Computed values

tetragonal Mn₂LuGe₂ (I4/mmm, no. 139) by PBEsol => spin-resolved plasma frequency ωp (each spin) 1.6 eV, DOS at EF per spin channel 0.34 per eV per atom, EPC constant λ (each spin) 0.40, electron–phonon transport coupling constant λtr for carriers of either spin 0.42
trigonal Nb₂CTeS (P3m1, no. 156) by r²SCAN => plasma frequency ωp 1.9 eV, Fermi velocity vF (rms) 0.31 ×10⁶ m/s, spin-summed density of states at the Fermi energy 0.27 per eV per atom, λep 0.47, transport e-ph coupling strength (λtr) 0.50, phonon energy at which the cumulative transport electron-phonon coupling reaches half its total 18 meV
cubic ZnPtRuHf (F4̄3m, no. 216) by PBEsol + spin-orbit coupling => plasma frequency ωp 2.4 eV, Fermi velocity vF (rms) 0.62 ×10⁶ m/s, ħω_ln 13 meV, Allen–Dynes root-mean-square phonon frequency ω2 16 meV, Eliashberg function moment 2∫ω α²F(ω) dω 16 meV², phonon energy at which the cumulative electron-phonon coupling λ(ω) reaches half its total 14 meV
B1 lanthanum monosulfide by r²SCAN => plasma frequency ωp 5.8 eV, Fermi velocity vF (rms) 0.74 ×10⁶ m/s, spin-summed density of states at the Fermi energy 0.61 per eV per atom, λep 0.41, transport e-ph coupling strength (λtr) 0.50, phonon energy at which the cumulative transport electron-phonon coupling reaches half its total 12 meV
D022 InPd₃ by r²SCAN => plasma frequency ωp 5.9 eV, Fermi velocity vF (rms) 0.79 ×10⁶ m/s, spin-summed density of states at the Fermi energy 0.34 per eV per atom, λep 0.13, transport e-ph coupling strength (λtr) 0.14, phonon energy at which the cumulative transport electron-phonon coupling reaches half its total 14 meV
hexagonal AgNi₃CaB (P6/mmm, no. 191) by r²SCAN => plasma frequency ωp 3.8 eV, Fermi velocity vF (rms) 0.51 ×10⁶ m/s, ħω_ln 23 meV, Allen–Dynes root-mean-square phonon frequency ω2 34 meV, Eliashberg function moment 2∫ω α²F(ω) dω 200 meV², phonon energy at which the cumulative electron-phonon coupling λ(ω) reaches half its total 21 meV
D019 InTi₃ (P6₃/mmc, no. 194) by r²SCAN => plasma frequency ωp 2.2 eV, Fermi velocity vF (rms) 0.23 ×10⁶ m/s, spin-summed density of states at the Fermi energy 0.64 per eV per atom, λep 0.31, transport e-ph coupling strength (λtr) 0.32, phonon energy at which the cumulative transport electron-phonon coupling reaches half its total 22 meV
Y2VIr3 (R-3m) by r²SCAN => plasma frequency ωp 4.6 eV, Fermi velocity vF (rms) 0.51 ×10⁶ m/s, ħω_ln 18 meV, Allen–Dynes root-mean-square phonon frequency ω2 21 meV, Eliashberg function moment 2∫ω α²F(ω) dω 140 meV², phonon energy at which the cumulative electron-phonon coupling λ(ω) reaches half its total 18 meV